Compound & Symmetry & Theory & Result \\
\hline
monoclinic SrVF$_{4}$ & C2/c, monoclinic & r2SCAN+U & elastic tensor component C$_{44}$ 32.9 GPa; elastic tensor component C$_{55}$ 23.2 GPa; elastic tensor component C$_{66}$ 30.9 GPa; elastic tensor component C$_{15}$ 1.6 GPa; elastic tensor component C$_{25}$ 1.4 GPa; elastic tensor component C$_{35}$ 0.6 GPa \\
monoclinic Sr$_{8}$RhAgAu$_{2}$ & P2/m, monoclinic & r2SCAN & elastic tensor component C$_{44}$ 11.6 GPa; elastic tensor component C$_{55}$ 14.2 GPa; elastic tensor component C$_{66}$ 7.9 GPa; elastic tensor component C$_{15}$ 0.0 GPa; elastic tensor component C$_{25}$ 0.9 GPa; elastic tensor component C$_{35}$ -0.4 GPa \\
monoclinic SrMg$_{3}$TiN$_{4}$ & Cm, monoclinic & r2SCAN & elastic tensor component C$_{46}$ 4.0 GPa \\
triclinic Sr$_{4}$TiN$_{4}$ & P-1, triclinic & r2SCAN & elastic tensor component C$_{11}$ 132 GPa; elastic tensor component C$_{12}$ 53.7 GPa; elastic tensor component C$_{13}$ 49.0 GPa; elastic tensor component C$_{22}$ 143 GPa; elastic tensor component C$_{23}$ 59.6 GPa; elastic tensor component C$_{33}$ 116 GPa \\